Computed values

According to r2SCAN, against HSE06's band edges, Ru at the Al position in Al1 N1 O2 Zn2 (Cmc2<sub>1</sub>) has a donor energy level below the bottom of the conduction band of 0.77 eV and a distance of the deepest charge transition level from the closer band edge of 1.44 eV.

At the r2SCAN, against HSE06's band edges level, Sb at the Hf position in Ba4 Hf1 O6 (R-3c) shows a donor energy level below the bottom of the conduction band of 1.11 eV, an acceptor level position above E<sub>v</sub> of 3.40 eV and a distance of the deepest charge transition level from the closer band edge of 1.11 eV.

According to r2SCAN, against HSE06's band edges, a Cu interstitial in Al2 Cu2 S1 Se3 (C2) has a donor energy level below the bottom of the conduction band of 0.45 eV, an acceptor level position above E<sub>v</sub> of 2.01 eV and a distance of the deepest charge transition level from the closer band edge of 0.45 eV.

According to r2SCAN, against HSE06's band edges, Co at the Si position in 8H-SiC (P6<sub>3</sub>mc) has a donor energy level below the bottom of the conduction band of 1.30 eV, an acceptor level position above E<sub>v</sub> of 1.79 eV and a distance of the deepest charge transition level from the closer band edge of 1.30 eV.